Simulation summary

Crystal & Functional & Ideal work of separation [J/m2] & Shortest interatomic distance across the interface [Å] & Dipole-induced potential shift at the interface [eV] \\
\hline
beryllium sulfide (110)/zinc metatitanate (0001) stack & r²SCAN+rVV10 & 0.405 & 2.46 & -0.374 \\